Calculated properties

Q: What does r²SCAN give for rhombohedral Y2MgCu9 (space group R-3m)?
A: The electronic density of states at the Fermi level N(E_F) is 0.48 per eV per atom.

Task: estimate the r²SCAN result for PrGeSi (space group Imma).
Answer: electronic density of states at the Fermi level N(E_F) 0.37 per eV per atom

Q: What does r²SCAN give for BaRh3Zn2 (space group P6/mmm)?
A: The electronic density of states at the Fermi level N(E_F) is 0.72 per eV per atom.

Task: estimate the r²SCAN result for orthorhombic Pr7Ni2Si5 (space group Pnma).
Answer: electronic density of states at the Fermi level N(E_F) 0.65 per eV per atom

Q: What does r²SCAN give for rhombohedral Ni2PtCu3 (space group R-3m)?
A: The electronic density of states at the Fermi level N(E_F) is 0.69 per eV per atom.

Q: What does r²SCAN give for orthorhombic Sc2Ni2Sn3 (space group Cmcm)?
A: The electronic density of states at the Fermi level N(E_F) is 0.51 per eV per atom.

Task: estimate the r²SCAN result for tetragonal Ca5InAl2 (space group I4/mcm).
Answer: electronic density of states at the Fermi level N(E_F) 0.56 per eV per atom

Task: estimate the r²SCAN result for Sc4Ir2Cu3 (space group P-3m1).
Answer: electronic density of states at the Fermi level N(E_F) 0.50 per eV per atom

Q: What does r²SCAN give for orthorhombic LaPt2In (space group Amm2)?
A: The electronic density of states at the Fermi level N(E_F) is 0.27 per eV per atom.

Task: estimate the r²SCAN result for orthorhombic Ca4Ag3Au (space group Pmm2).
Answer: electronic density of states at the Fermi level N(E_F) 0.62 per eV per atom

Q: What does r²SCAN give for orthorhombic Hf2Cu3Ga (space group Fmmm)?
A: The electronic density of states at the Fermi level N(E_F) is 0.69 per eV per atom.

Q: What does r²SCAN give for rhombohedral BaRh12Si6 (space group R-3m)?
A: The electronic density of states at the Fermi level N(E_F) is 0.51 per eV per atom.

Q: What does r²SCAN give for Y10Al4Ge11 (space group C2/m)?
A: The electronic density of states at the Fermi level N(E_F) is 0.44 per eV per atom.

Task: estimate the r²SCAN result for tetragonal Fe3CoAl4 (space group P4/mmm).
Answer: electronic density of states at the Fermi level N(E_F) 0.23 per eV per atom

Task: estimate the r²SCAN result for hexagonal V4GeC2P (space group P-6m2).
Answer: electronic density of states at the Fermi level N(E_F) 0.67 per eV per atom

Task: estimate the r2SCAN+rVV10 result for monoclinic MnCr2Se6 (space group C2/m).
Answer: electronic density of states at the Fermi level N(E_F) 0.38 per eV per atom